- CoSe₂ (001) surface in Fd3̄m, 7.2 Å film: PBEsol+DMFT electronic heat capacity coefficient γ 8.040 mJ/(mol K²)
- ScV₂N₃ in Immm, on the lattice of ScTi2N3: PBEsol+DMFT electronic heat capacity coefficient γ 18.084 mJ/(mol K²)
- Fe₂Te₃ in R3̄: PBEsol+DMFT electronic heat capacity coefficient γ 34.130 mJ/(mol K²)
- TiSTe in P2/m: PBEsol+DMFT electronic heat capacity coefficient γ 2.691 mJ/(mol K²)
- AgAuNiSn in P3m1: PBEsol+DMFT electronic heat capacity coefficient γ 4.100 mJ/(mol K²)
- Ag₂CuInS₄ in Aem2: PBEsol+DMFT electronic heat capacity coefficient γ 16.288 mJ/(mol K²)
- MgHf2Ni2 in P4/mbm, (100) surface, 3.6 Å film: PBEsol+DMFT electronic heat capacity coefficient γ 10.920 mJ/(mol K²)
- TaNb₂HfN₄ in Pmm2: PBEsol+DMFT electronic heat capacity coefficient γ 8.344 mJ/(mol K²)
- NiCuSn in I4mm, at 8 GPa: PBEsol+DMFT electronic heat capacity coefficient γ 2.916 mJ/(mol K²)
- MgCo₂P₂ in I4/mmm: PBEsol+DMFT electronic heat capacity coefficient γ 6.230 mJ/(mol K²)
- Sc3Pd2Cu in P4/mmm: PBEsol+DMFT electronic heat capacity coefficient γ 8.610 mJ/(mol K²)
- NiAsS in Pca21, (010) surface, 11.2 Å film: PBEsol+DMFT electronic heat capacity coefficient γ 6.129 mJ/(mol K²)